Simulation summary

## Hf2Au2In [No. 136]
DFT-r2SCAN results
imaginary dielectric function ε2 (interband only) at 0.5 eV: 31
imaginary dielectric function ε2 (interband only) at 0.75 eV: 35
imaginary dielectric function ε2 (interband only) at 1 eV: 42
imaginary dielectric function ε2 (interband only) at 1.25 eV: 42
imaginary dielectric function ε2 (interband only) at 1.5 eV: 32
imaginary dielectric function ε2 (interband only) at 2 eV: 24

## NbBi2 [C2/m]
r2SCAN+rVV10 results
imaginary dielectric function ε2 (interband only) at 0.5 eV: 30
imaginary dielectric function ε2 (interband only) at 0.75 eV: 23
imaginary dielectric function ε2 (interband only) at 1 eV: 20
imaginary dielectric function ε2 (interband only) at 1.25 eV: 21
imaginary dielectric function ε2 (interband only) at 1.5 eV: 27
imaginary dielectric function ε2 (interband only) at 2 eV: 28

## Pr2Pt2In [P4/mbm]
DFT-r2SCAN results
imaginary dielectric function ε2 (interband only) at 0.5 eV: 84
imaginary dielectric function ε2 (interband only) at 0.75 eV: 60
imaginary dielectric function ε2 (interband only) at 1 eV: 32
imaginary dielectric function ε2 (interband only) at 1.25 eV: 22
imaginary dielectric function ε2 (interband only) at 1.5 eV: 14
imaginary dielectric function ε2 (interband only) at 2 eV: 16

## Rb3SnSb3 [No. 8]
r2SCAN+rVV10 results
imaginary dielectric function ε2 (interband only) at 0.5 eV: 1.3
imaginary dielectric function ε2 (interband only) at 0.75 eV: 0.87
imaginary dielectric function ε2 (interband only) at 1 eV: 0.78
imaginary dielectric function ε2 (interband only) at 1.25 eV: 1.9
imaginary dielectric function ε2 (interband only) at 1.5 eV: 3.2
imaginary dielectric function ε2 (interband only) at 2 eV: 5.9